Simulation summary

We ran DFT-r2SCAN on the europium americium oxide EuAmO4 (space group R-3m) and found that its V/N is 13.0 A^3/atom.
When the sodium dysprosium protactinium sulfide Na3Dy3PaS8 (space group R-3m) is calculated with DFT-r2SCAN, the V/N is 24.4 A^3/atom.